First-principles data

crystal; space group; system; functional; remark; result
monoclinic FeMnNa₂O₄; No. 10; -; r2SCAN+U; -; "electron mass (along a) 0.75 m_e; electron mass (along b) 1.1 m_e; electron mass (normal to the ab plane) 49 m_e"
C19H17Cl2PPd; P-1; -; r2SCAN+rVV10; -; "electron density of states mass 6.0 m_e; effective density of conduction states at 300 K 3.7e+20 per cm³; distance to the next conduction band 0.12 eV; hole density of states mass 15 m_e; effective density of valence states at 300 K 1.4e+21 per cm³; distance to the next valence band 0.01 eV"
NbC/SiGe (001) stack; -; -; r²SCAN; -; interface energy 0.910 J/m²
CuTi4Se8; F-43m; -; r²SCAN; -; "mean Bader charge (Cu) 0.48 e; mean Bader charge (Ti) 1.71 e; mean Bader charge (Se) -0.91 e"
wollastonite (CaSiO3); P-1; O vacancy, site 2i at 0.24 0.63 0.52, in the growth that favours it most; r2SCAN with HSE06 band edges; -; formation energy with Fermi level in mid gap 1.30 eV
trigonal Hf₂LiN₃; No. 164; -; GGA-PBEsol; -; mean electron effective mass 0.58 m_e
trigonal ZrLiKCl₆; No. 163; -; r2SCAN+rVV10 shifted to the HSE06 gap; -; "refractive index at 589 nm (across c) 1.78; refractive index at 589 nm (along c) 1.77"
hexagonal BaGeSi₃O₉; No. 188; -; r²SCAN; signs depend on the cell's orientation; piezoelectric stress coefficient (e22) 0.06 C/m²
monoclinic Sc₃AsTe₂ (010); No. 15; 18.0-Å-thick slab; r2SCAN+SOC; doubtful: it includes the strain energy of another functional's geometry; surface energy 1.17 J/m2
monoclinic C₁₆H₆Cl₂N₄; No. 14; pressure: 1 GPa; r²SCAN; doubtful: the cell may not be fully relaxed; hole mass (harmonic mean over directions) 2.464 m_e
In3GaSn; P21/m; -; r²SCAN; -; states at Fermi level with spin-orbit coupling 0.38 per eV per atom
orthorhombic Sn₅In₆Sr; No. 71; -; r²SCAN; -; "plasma frequency 5.31 eV; rms Fermi velocity 7.68 ×10⁵ m/s; resistivity times mean free path 14.6 ×10⁻¹⁶ Ω m²; lowest plasma frequency 4.80 eV; highest plasma frequency 5.88 eV; resistivity times mean free path along best axis 12.0 ×10⁻¹⁶ Ω m²"
a-Si₄₄N₃₄H₁₄O₈ (density 2.745 g/cm³); -; -; r²SCAN; a learned potential made the glass; static dielectric constant 9.13
monoclinic AlWTi₃; No. 12; -; r²SCAN; -; "mean Bader charge (Ti) 0.92 e; mean Bader charge (W) -1.75 e; mean Bader charge (Al) -1.01 e"
triclinic C₇H₆ClNO₄S; No. 2; -; r2SCAN+rVV10; -; formation energy -0.24 eV/atom
orthorhombic HgCa₃; No. 62; -; G₀W₀@r2SCAN; -; "lifetime of electrons at 2 eV by G0W0 3.4 fs; inelastic mean free path of electrons at 2 eV by G0W0 0.5 nm; inelastic mean free path of electrons at 5 eV by G0W0 0.1 nm; lifetime of holes at 2 eV by G0W0 1.7 fs; inelastic mean free path of holes at 2 eV by G0W0 0.5 nm"